{"compound": "C14 Mn2Ti", "system": "j: 0.9, double counting: fixed, bands: r2scan, kelvin: 600", "method": "r2SCAN+DMFT at 600 K with J = 0.9 eV and a fixed double counting", "magnetic ions' share of the states at the poorer edge of the gap by DMFT, taken as 0 if there is no gap or a wide band sets it [%]": 0.00}
{"compound": "Fm-3m LaBi(100) on P42/nmc HfO2(001)", "method": "r2SCAN+rVV10", "shortest distance across [Å]": 2.42, "interface dipole [eV]": -0.26}
{"compound": "C20H28N8Na2NiO6(001) surface", "space_group": "P-1, no. 2", "system": "terminated by N (out of CN), with a half layer of H, C (out of CN), a half layer of H, C, N (out of CN), a half layer of H, H, C, N, C (out of CN) and H beneath", "method": "r2SCAN+rVV10", "filled surface states above valence top [eV]": 0.11, "tensile surface stress averaged over directions [N/m]": 0.0}
{"compound": "CrGaNiO4", "space_group": "Imma, no. 74", "method": "r2SCAN+U", "nearest neighbours (Ga–O) [Å]": 1.85, "nearest neighbours (Cr–O) [Å]": 1.98, "nearest neighbours (Ni–O) [Å]": 2.04}
{"compound": "Pb5S2Se3", "space_group": "R-3m", "method": "HSE", "remark": "without LO-TO splitting", "highest zone-center phonon frequency [cm-1]": 228}
{"compound": "Hf2Sc5Zr5", "space_group": "P-1, no. 2", "method": "r²SCAN", "volume [Å³/atom]": 23.6}
{"compound": "YAgSn2Se4", "space_group": "P2/m", "method": "r2SCAN with spin–orbit coupling", "remark": "The undoped crystal's own electrons and holes change the coefficient by 10 μV/K or more up to 10¹⁸ per cm³ at 600 K and up to 10¹⁹ at 900 K, and the second set's often at heavier doping and lower temperature too. Those values hang on the gap, and on giving electrons and holes the same relaxation time. r2SCAN usually makes a gap too narrow. HSE06 gives these bands a gap of 0.90 eV", "undoped Seebeck coefficient (600 K) [μV/K]": 111, "undoped Seebeck coefficient (900 K) [μV/K]": 92}
{"compound": "cubic SrTiO3(100) covered by tetragonal TmOI(001)", "method": "r2SCAN+rVV10", "work of separation [J/m²]": 0.408, "shortest distance across [Å]": 3.19, "interface dipole [eV]": -0.884}
{"compound": "CO4Si", "space_group": "Pmn21, no. 31", "method": "r2SCAN+rVV10", "net magnetic moment [μB/atom]": 0.00}
{"compound": "Ta4Ni2C", "space_group": "Fd-3m", "method": "r²SCAN", "interband ε2 (3 eV)": 16, "interband ε2 (5 eV)": 12}
{"compound": "O6Si2V", "space_group": "C2/c, no. 15", "method": "r2SCAN+U", "net magnetic moment [μB/atom]": 0.11}
{"compound": "AsAuO3", "space_group": "C2/m, no. 12", "method": "r²SCAN", "states at the Fermi level [per eV per atom]": 0.030}